[r2SCAN] Al2GaP3 (P3m1, #156), (0001) plane strained biaxially by -1.2%: unit-cell parameter a = 3.818 Å, lattice parameter c = 9.520 Å, mass per unit volume = 2.992 g/cm^3, avg. NN distance rNN = 2.348 Å, smallest first-neighbour distance of aluminum = 2.347 Å, largest Al–ligand distance in the first coordination shell = 2.369 Å
[r²SCAN+rVV10] a-LaHfAlOx (La:Hf:Al = 61:20:19) (remark: a learned potential made the glass): mass density ρm = 6.441 g/cm^3, Young modulus = 92.049 GPa, mean coordination of the cations = 6.154, average bond distance = 2.319 Å, formation energy = -3.658 eV/atom
[r²SCAN, Reuss's bound at 300 K] G-phase Al16Ni7Ti6: r2SCAN Reuss-averaged bulk modulus at room temperature = 137.8 GPa
[r2SCAN] Ga5Ni6Mn (Cmmm, #65): B0 = 171 GPa
[r²SCAN+U] CoRb2F4 (I4/mmm, #139), temperature: 300 K: a-axis lattice thermal conductivity of a single 100 nm grain = 2.1 W/mK, κL along b in a single 100 nm grain = 2.1 W/mK, intragrain lattice thermal conductivity along c for a grain size of 100 nm = 1.1 W/mK
[HSE06] ZnCd2Te2Se (Cmc2_1, #36): computed smallest direct gap = 1.75 eV, computed electronic band gap Eg with SOC included = 1.52 eV, computed minimum direct band gap with spin-orbit coupling = 1.52 eV
[HSE06] GaAs, selenium–vacancy defect pair (SeAs–VAs) (remark: the host may rearrange around Se_As–v_As(0); Se_As–v_As can rearrange into a lower defect; v_As can rearrange into a lower defect): binding energy for (Se(As)–v(As))^0 formed from Se(As)^1+ + v(As)^1- (positive means attraction) = 0.53 eV
[HSE06] (001) ordered Ge0.3125Si0.6875 surface (Cm, #8), outermost layer half a layer of Ge, subsurface Si, Si, Ge, Si, Si, Si, Si, Si and Si, from the bulk band edges: surface IP = 5.01 eV
[PBEsol] GaAl5As5Sb (P3m1): lowest optical phonon frequency at Γ (imaginary shown as negative) = 39.07 cm^-1, Tr(κL)/3 at room temperature = 25.73 W/mK, κph(300 K) perpendicular to the c axis = 30.81 W/mK, average lattice thermal conductivity of the isotopically pure crystal at room temperature = 25.91 W/mK
[r2SCAN] CdPbTl4O8 (R3m, #160): plasma frequency ωp = 0.35 eV, Fermi-surface rms average of vF = 1.69 ×10⁵ m/s, figure of merit ρ0λ = 728 ×10⁻¹⁶ Ω m², plasma frequency along the direction where it is lowest = 0.32 eV, ħω_p (max) = 0.37 eV, product of resistivity and electron mean free path along the most favourable axis = 666 ×10⁻¹⁶ Ω m²
[HSE06] Cu2CdSiS4 (Pmn21), Si 2p3/2 core level: core-level binding energy referenced to the VBM = 100.56 eV
[r²SCAN+rVV10] HgRb2Cl2F2 (I4/mmm, #139): energy separation between the two highest valence bands = 0.24 eV
[r²SCAN+U] Cu3Sr2O4I2 (I4/mmm, #139): hull distance = 12 meV per atom, mass per unit volume = 5.13 g/cm^3, SOC-corrected formation energy = -1.556 eV/atom
[r2SCAN] In3MgSr4 (Im-3m, #229): √⟨v_F²⟩ = 7.23 10⁵ m/s, plasma frequency along the a axis = 3.39 eV, Drude plasma frequency for E ∥ b = 3.39 eV, plasma frequency along the c axis = 3.39 eV
[r2SCAN] NaBBr4 (Cmcm, #63) (remark: doubtful): electron band mass = 1.33 mₑ
[HSE06] SbGa3Se4Te2 (Cm, #8), uniaxially strained by +0.8% along [100]: computed smallest direct gap = 1.853 eV